First-principles data

At the r²SCAN level, rhombohedral LaYMg6 (space group R-3m) shows a nearest neighbours (Mg–Mg) of 3.14 Å, a nearest neighbours (Y–Mg) of 3.15 Å and a nearest neighbours (La–Mg) of 3.23 Å.
At the r²SCAN level, TlZnInF6 (space group Imma) shows a nearest neighbours (Zn–F) of 1.95 Å, a nearest neighbours (In–F) of 2.07 Å and a nearest neighbours (Tl–F) of 2.53 Å.
At the r²SCAN level, Sr3Pm2PuN6 (space group C2/m) shows a nearest neighbours (Pu–N) of 2.20 Å, a nearest neighbours (Pm–N) of 2.48 Å and a nearest neighbours (Sr–N) of 2.62 Å.
At the r2SCAN+rVV10 level, TlF (space group Pbcm) shows a nearest neighbours (Tl–F) of 2.43 Å.
At the r2SCAN+rVV10 level, trigonal AgTaNbS4 (space group P3m1) shows a nearest neighbours (Ag–S) of 2.40 Å, a nearest neighbours (Ta–S) of 2.45 Å and a nearest neighbours (Nb–S) of 2.46 Å.
At the r²SCAN level, SrLa2Rh (space group P63/mmc) shows a nearest neighbours (La–Rh) of 2.87 Å and a nearest neighbours (Sr–Sr) of 4.20 Å.
At the r²SCAN level, Ti6Ir5Ga (space group C2/m) shows a nearest neighbours (Ti–Ir) of 2.56 Å, a nearest neighbours (Ti–Ti) of 2.57 Å and a nearest neighbours (Ti–Ga) of 2.71 Å.
According to r2SCAN+rVV10, orthorhombic Cs2BeTe2 (space group Ibam) has a nearest neighbours (Be–Te) of 2.53 Å and a nearest neighbours (Cs–Te) of 3.72 Å.
According to r2SCAN+U, cubic K2LiUBr6 (space group Fm-3m) has a nearest neighbours (Li–Br) of 2.69 Å, a nearest neighbours (U–Br) of 2.88 Å and a nearest neighbours (K–Br) of 3.94 Å.
At the r2SCAN+rVV10 level, AgSnAsTe3 (space group P21/m) shows a nearest neighbours (As–Te) of 2.65 Å, a nearest neighbours (Ag–Te) of 2.77 Å and a nearest neighbours (Sn–Te) of 3.07 Å.
At the r2SCAN+rVV10 level, trigonal TeS2 (space group P-3m1) shows a nearest neighbours (Te–S) of 2.68 Å.
At the r²SCAN level, tetragonal Rh3Ir5 (space group P4/mmm) shows a nearest neighbours (Ir–Ir) of 2.68 Å, a nearest neighbours (Rh–Ir) of 2.70 Å and a nearest neighbours (Rh–Rh) of 2.70 Å.
According to r²SCAN, orthorhombic YAuZn3 (space group Cmcm) has a nearest neighbours (Zn–Zn) of 2.52 Å, a nearest neighbours (Au–Zn) of 2.53 Å and a nearest neighbours (Y–Au) of 3.07 Å.
At the r2SCAN+U+rVV10 level, trigonal MnBr2 (space group P-3m1) shows a nearest neighbours (Mn–Br) of 2.70 Å.
At the r2SCAN+rVV10 level, Ca3SnI2 (space group Immm) shows a nearest neighbours (Ca–Sn) of 3.05 Å and a nearest neighbours (Ca–I) of 3.19 Å.
According to r²SCAN, orthorhombic La3Rh2Au2Ge4 (space group Immm) has a nearest neighbours (Rh–Ge) of 2.47 Å, a nearest neighbours (Ge–Ge) of 2.52 Å, a nearest neighbours (Au–Ge) of 2.53 Å and a nearest neighbours (La–Ge) of 3.27 Å.
According to r²SCAN, orthorhombic Gd3O4Br (space group Cmcm) has a nearest neighbours (Gd–O) of 2.20 Å and a nearest neighbours (Gd–Br) of 3.24 Å.
According to r²SCAN, orthorhombic FrLaF4 (space group Pnma) has a nearest neighbours (La–F) of 2.32 Å and a nearest neighbours (Fr–F) of 2.92 Å.
According to r²SCAN, MgZr3Pd4 (space group I4/mmm) has a nearest neighbours (Mg–Pd) of 2.79 Å and a nearest neighbours (Zr–Pd) of 2.79 Å.
At the r²SCAN level, SrCaMg4Pt2 (space group Amm2) shows a nearest neighbours (Mg–Pt) of 2.72 Å, a nearest neighbours (Sr–Pt) of 3.11 Å and a nearest neighbours (Ca–Pt) of 3.13 Å.
At the r2SCAN+rVV10 level, orthorhombic CsNpZrTe5 (space group Pmma) shows a nearest neighbours (Zr–Te) of 2.89 Å, a nearest neighbours (Np–Te) of 3.17 Å, a nearest neighbours (Te–Te) of 3.17 Å and a nearest neighbours (Cs–Te) of 3.91 Å.
At the r2SCAN+U+rVV10 level, monoclinic CrAmI6 (space group C2/m) shows a nearest neighbours (Cr–I) of 2.77 Å and a nearest neighbours (Am–I) of 3.07 Å.
According to r2SCAN+U, tetragonal NiAs2O4 (space group P4_2/mbc) has a nearest neighbours (As–O) of 1.73 Å and a nearest neighbours (Ni–O) of 2.02 Å.
According to r²SCAN, MgZr2Au (space group P4mm) has a nearest neighbours (Mg–Au) of 2.81 Å, a nearest neighbours (Zr–Au) of 2.97 Å and a nearest neighbours (Zr–Zr) of 3.14 Å.
According to r²SCAN, orthorhombic Sr2La2O5 (space group Cmce) has a nearest neighbours (La–O) of 2.35 Å and a nearest neighbours (Sr–O) of 2.51 Å.
At the r²SCAN level, Mg4Zn3In (space group P4/mmm) shows a nearest neighbours (Mg–Zn) of 2.84 Å and a nearest neighbours (Mg–In) of 2.97 Å.
According to r2SCAN+rVV10, tetragonal U(P2S6)2 (space group I4_1/a) has a nearest neighbours (P–S) of 1.99 Å and a nearest neighbours (U–S) of 2.82 Å.
At the r²SCAN level, tetragonal ScHfCu2 (space group P4/mmm) shows a nearest neighbours (Hf–Cu) of 2.76 Å and a nearest neighbours (Sc–Cu) of 2.85 Å.
According to r2SCAN+rVV10, monoclinic C9H12N2O5 (space group P2_1) has a nearest neighbours (H–O) of 0.98 Å, a nearest neighbours (H–N) of 1.03 Å, a nearest neighbours (C–H) of 1.08 Å, a nearest neighbours (O–N) of 1.23 Å, a nearest neighbours (C–O) of 1.25 Å and a nearest neighbours (C–C) of 1.38 Å.
At the r2SCAN+rVV10 level, orthorhombic RbTl2PbBr5 (space group Immm) shows a nearest neighbours (Pb–Br) of 2.84 Å, a nearest neighbours (Tl–Br) of 3.15 Å and a nearest neighbours (Rb–Br) of 3.93 Å.
According to r2SCAN+rVV10, Ba8RhAu2 (space group C2/m) has a nearest neighbours (Ba–Rh) of 2.99 Å and a nearest neighbours (Ba–Au) of 3.17 Å.
According to r²SCAN, LaCuSnSeS2 (space group Cmcm) has a nearest neighbours (Cu–S) of 2.31 Å, a nearest neighbours (Cu–Se) of 2.52 Å, a nearest neighbours (La–S) of 2.88 Å and a nearest neighbours (Sn–S) of 2.96 Å.